titanium niobium boride (TiNbB4) [P6/mmm, #191] by r²SCAN => line resistivity at 8 nm linewidth and 300 K (square cross-section, r2SCAN) 16.2 μΩ·cm